Computed values

Calculations on rhombohedral Sn2W3V3 in R32 with DFT-r2SCAN yield a D(EF) with spin-orbit interaction of 0.45 per eV per atom. Calculations on Cu2AgAu in Fm-3m with DFT-r2SCAN yield a mean Bader effective charge QB of Cu of 0.27 e, a mean Bader effective charge QB of Ag of 0.00 e and a mean Bader effective charge QB of Au of -0.54 e. With DFT-r2SCAN, we obtain for orthorhombic InZn5Ca2 in Cmcm a Fermi-level density of states of 0.50 per eV per atom. With DFT-r2SCAN, we obtain for monoclinic Sn5GeSi3C in Cm a frequency of the lowest Γ-point optical mode (negative values denote imaginary frequencies) of 55.06 cm-1.